| Crystal | Symmetry | Method | Result |
|---|---|---|---|
| Al4Au3Ba2Si | P-4m2 | r²SCAN | Si 3p electron count per atom (filled states) 3.1; band center ε_3p − EF of occupied Si states -3.14 eV |
| Bi3AuBa3 | Imm2 | r2SCAN+rVV10 | Bi 6p electron count per atom (filled states) 4.3; band center ε_6p − EF of occupied Bi states -2.22 eV |
| Sn2PuSb | P4/mmm | r2SCAN+rVV10 | Pu 6d electron count per atom (filled states) 2.6; band center ε_6d − EF of occupied Pu states -4.00 eV; Pu 5f electron count per atom (filled states) 5.7; band center ε_5f − EF of occupied Pu states -0.79 eV; Sn 5s electron count per atom (filled states) 1.4; band center ε_5s − EF of occupied Sn states -7.04 eV |
| NiLa2O4 | Cmce | r2SCAN+U | La 5d electron count per atom (filled states) 1.2; centre of gravity of the occupied La 5d states with respect to the top of the valence band -3.30 eV; La 4f electron count per atom (filled states) 0.2; centre of gravity of the occupied La 4f states with respect to the top of the valence band -2.43 eV; Ni 3d electron count per atom (filled states) 8.2; centre of gravity of the occupied Ni 3d states with respect to the top of the valence band -2.88 eV |
| VSnTlI6 | P312 | r2SCAN+U+rVV10 | Tl 6s electron count per atom (filled states) 2.0; centre of gravity of the occupied Tl 6s states with respect to the top of the valence band -4.47 eV; Tl 6p electron count per atom (filled states) 1.0; Sn 5s electron count per atom (filled states) 1.7; centre of gravity of the occupied Sn 5s states with respect to the top of the valence band -6.11 eV; Sn 5p electron count per atom (filled states) 1.9 |
| AuZrTe2 | Amm2 | r2SCAN+rVV10 | Te 5p electron count per atom (filled states) 4.4; band center ε_5p − EF of occupied Te states -3.84 eV |
| ScRuGa | P-62m | r²SCAN | Ga 4p electron count per atom (filled states) 2.1; band center ε_4p − EF of occupied Ga states -2.99 eV |
| MnSr2Ge2OS6 | P-421m | r²SCAN | Mn 3d electron count per atom (filled states) 5.3; centre of gravity of the occupied Mn 3d states with respect to the top of the valence band -2.04 eV; Ge 4s electron count per atom (filled states) 1.0; centre of gravity of the occupied Ge 4s states with respect to the top of the valence band -9.74 eV; Ge 4p electron count per atom (filled states) 1.5; centre of gravity of the occupied Ge 4p states with respect to the top of the valence band -4.60 eV |
| Fe2NbTi | P4/mmm | r²SCAN | Ti 3d electron count per atom (filled states) 2.9; band center ε_3d − EF of occupied Ti states -1.97 eV; Nb 4d electron count per atom (filled states) 4.3; band center ε_4d − EF of occupied Nb states -2.69 eV; Fe 3d electron count per atom (filled states) 6.8; band center ε_3d − EF of occupied Fe states -2.09 eV |
| CuNiLa3 | C2/m | r²SCAN | La 5d electron count per atom (filled states) 2.4; band center ε_5d − EF of occupied La states -1.49 eV; La 4f electron count per atom (filled states) 0.1; band center ε_4f − EF of occupied La states -1.33 eV; Ni 3d electron count per atom (filled states) 8.8; band center ε_3d − EF of occupied Ni states -2.04 eV |
| Fe4MnSiB2 | I4/mcm | r²SCAN | Mn 3d electron count per atom (filled states) 5.8; band center ε_3d − EF of occupied Mn states -2.66 eV; Fe 3d electron count per atom (filled states) 6.8; band center ε_3d − EF of occupied Fe states -2.89 eV; Si 3p electron count per atom (filled states) 3.2; band center ε_3p − EF of occupied Si states -4.67 eV |
| Ca2Ag4InGa3 | P-4m2 | r²SCAN | Ag 4d electron count per atom (filled states) 9.7; band center ε_4d − EF of occupied Ag states -5.32 eV; In 5s electron count per atom (filled states) 1.3; band center ε_5s − EF of occupied In states -5.65 eV; In 5p electron count per atom (filled states) 2.4; band center ε_5p − EF of occupied In states -2.93 eV |
| C6H17Cl2N3O5Pt | P-1 | r2SCAN+rVV10 | N 2p electron count per atom (filled states) 3.9; centre of gravity of the occupied N 2p states with respect to the top of the valence band -5.87 eV; H 1s electron count per atom (filled states) 0.6; centre of gravity of the occupied H 1s states with respect to the top of the valence band -5.56 eV; Pt 5d electron count per atom (filled states) 7.9; centre of gravity of the occupied Pt 5d states with respect to the top of the valence band -3.52 eV |
| Pd5MnGe | P4/mmm | r²SCAN | Ge 4p electron count per atom (filled states) 2.7; band center ε_4p − EF of occupied Ge states -4.04 eV |
| Cu2Ag3Zn4 | C2/m | r²SCAN | Cu 3d electron count per atom (filled states) 9.8; band center ε_3d − EF of occupied Cu states -3.06 eV; Ag 4d electron count per atom (filled states) 9.9; band center ε_4d − EF of occupied Ag states -5.31 eV; Zn 3d electron count per atom (filled states) 10; band center ε_3d − EF of occupied Zn states -7.77 eV |
| Ga3AuNa | I4mm | r²SCAN | Au 5d electron count per atom (filled states) 9.6; band center ε_5d − EF of occupied Au states -5.06 eV; Ga 4s electron count per atom (filled states) 1.2; band center ε_4s − EF of occupied Ga states -6.25 eV; Ga 4p electron count per atom (filled states) 2.2; band center ε_4p − EF of occupied Ga states -3.45 eV |
| Sn2H3CPO3Cl2 | P-1 | r2SCAN+rVV10 | C 2p electron count per atom (filled states) 3.6; centre of gravity of the occupied C 2p states with respect to the top of the valence band -4.58 eV; P 3p electron count per atom (filled states) 1.2; centre of gravity of the occupied P 3p states with respect to the top of the valence band -5.85 eV; O 2p electron count per atom (filled states) 5.0; centre of gravity of the occupied O 2p states with respect to the top of the valence band -3.88 eV |
| SnPuCsCl6 | P312 | r2SCAN+U | Cs 5p electron count per atom (filled states) 6.0; centre of gravity of the occupied Cs 5p states with respect to the top of the valence band -7.47 eV; Pu 6d electron count per atom (filled states) 1.7; Pu 5f electron count per atom (filled states) 5.2; centre of gravity of the occupied Pu 5f states with respect to the top of the valence band -0.54 eV; Sn 5s electron count per atom (filled states) 2.0 |
| ZrV6Sn4 | R-3m | r²SCAN | Sn 5p electron count per atom (filled states) 3.1; band center ε_5p − EF of occupied Sn states -3.37 eV |
| Fe13La3B2 | P6/mmm | r²SCAN | La 5d electron count per atom (filled states) 2.6; band center ε_5d − EF of occupied La states -2.56 eV; La 4f electron count per atom (filled states) 0.2; band center ε_4f − EF of occupied La states -1.79 eV; Fe 3d electron count per atom (filled states) 6.7; band center ε_3d − EF of occupied Fe states -2.46 eV |
| C11H15Cl6NO3 | P21 | r2SCAN+rVV10 | C 2p electron count per atom (filled states) 2.6; centre of gravity of the occupied C 2p states with respect to the top of the valence band -4.71 eV; H 1s electron count per atom (filled states) 0.7; centre of gravity of the occupied H 1s states with respect to the top of the valence band -4.88 eV; O 2p electron count per atom (filled states) 4.7; centre of gravity of the occupied O 2p states with respect to the top of the valence band -3.37 eV |
| C12H12N2O4 | Cc | r2SCAN+rVV10 | N 2p electron count per atom (filled states) 3.4; centre of gravity of the occupied N 2p states with respect to the top of the valence band -5.84 eV |
| CuPdRhSc | Pmmm | r²SCAN | Cu 3d electron count per atom (filled states) 9.7; band center ε_3d − EF of occupied Cu states -2.46 eV |
| Sn4Ir | Ccce | r²SCAN | Ir 5d electron count per atom (filled states) 8.2; band center ε_5d − EF of occupied Ir states -2.86 eV; Sn 5s electron count per atom (filled states) 1.5; band center ε_5s − EF of occupied Sn states -7.07 eV; Sn 5p electron count per atom (filled states) 2.4; band center ε_5p − EF of occupied Sn states -3.43 eV |